At the r2SCAN meta-GGA level, Nb6RhPd (I4/mmm) shows a mean Bader charge on niobium atoms of 0.41 e, a mean Bader charge on rhodium atoms of -1.31 e and a mean Bader charge on palladium atoms of -1.13 e.
At the r2SCAN meta-GGA level, Ru2VGa (Fm-3m) shows a mean Bader charge on ruthenium atoms of -0.80 e, a mean Bader charge on vanadium atoms of 1.22 e and a mean Bader charge on gallium atoms of 0.38 e.
According to r2SCAN+rVV10, ZrS3 (P21/m) has a mean Bader charge on zirconium atoms of 2.12 e and a mean Bader charge on sulfur atoms of -0.71 e.
At the r2SCAN meta-GGA level, ZrMn4Pt15 (P4/mmm) shows a mean Bader charge on zirconium atoms of 1.95 e, a mean Bader charge on manganese atoms of 1.12 e and a mean Bader charge on platinum atoms of -0.43 e.
At the r2SCAN meta-GGA level, Rb3K(O2)3 (C2/c) shows a mean Bader charge on rubidium atoms of 0.86 e, a mean Bader charge on potassium atoms of 0.86 e and a mean Bader charge on oxygen atoms of -0.57 e.
According to r2SCAN meta-GGA, Ba2Mg2B2TeO10 (Cmce) has a mean Bader charge on barium atoms of 1.62 e, a mean Bader charge on magnesium atoms of 1.78 e, a mean Bader charge on boron atoms of 2.41 e, a mean Bader charge on tellurium atoms of 3.37 e and a mean Bader charge on oxygen atoms of -1.50 e.
According to r2SCAN meta-GGA, ScPdSn4 (I4/mcm) has a mean Bader charge on scandium atoms of 1.45 e, a mean Bader charge on palladium atoms of -0.76 e and a mean Bader charge on tin atoms of -0.17 e.
According to r2SCAN+rVV10, ordered Ga0.8Al0.2Sb (R3m) has a mean Bader charge on gallium atoms of 0.37 e, a mean Bader charge on aluminum atoms of 1.81 e and a mean Bader charge on antimony atoms of -0.66 e.
At the r2SCAN meta-GGA level, Pb2MoO3F4 (Cc) shows a mean Bader charge on lead atoms of 1.62 e, a mean Bader charge on molybdenum atoms of 2.83 e, a mean Bader charge on oxygen atoms of -0.98 e and a mean Bader charge on fluorine atoms of -0.78 e.
According to r2SCAN meta-GGA, Ca3YZr2N6 (C2/m) has a mean Bader charge on calcium atoms of 1.44 e, a mean Bader charge on yttrium atoms of 1.98 e, a mean Bader charge on zirconium atoms of 2.30 e and a mean Bader charge on nitrogen atoms of -1.82 e.
At the r2SCAN meta-GGA level, La3Ti2TaO11 (Pmc21) shows a mean Bader charge on lanthanum atoms of 2.21 e, a mean Bader charge on titanium atoms of 2.30 e, a mean Bader charge on tantalum atoms of 3.02 e and a mean Bader charge on oxygen atoms of -1.30 e.
According to r2SCAN meta-GGA, La4PdSn (P21/m) has a mean Bader charge on lanthanum atoms of 0.92 e, a mean Bader charge on palladium atoms of -1.83 e and a mean Bader charge on tin atoms of -1.84 e.
At the r2SCAN+rVV10 level, BaS2 (C2/c) shows a mean Bader charge on barium atoms of 1.49 e and a mean Bader charge on sulfur atoms of -0.75 e.
According to r2SCAN meta-GGA, SrRhCuSi2 (I-4m2) has a mean Bader charge on strontium atoms of 1.37 e, a mean Bader charge on rhodium atoms of -1.04 e, a mean Bader charge on copper atoms of -0.20 e and a mean Bader charge on silicon atoms of -0.06 e.
According to r2SCAN+rVV10, CsPb2AlCl8 (P-1) has a mean Bader charge on cesium atoms of 0.89 e, a mean Bader charge on lead atoms of 1.34 e, a mean Bader charge on aluminum atoms of 2.47 e and a mean Bader charge on chlorine atoms of -0.76 e.
According to r2SCAN meta-GGA, Rh2TaSi (I4/mmm) has a mean Bader charge on rhodium atoms of -0.68 e, a mean Bader charge on tantalum atoms of 1.46 e and a mean Bader charge on silicon atoms of -0.10 e.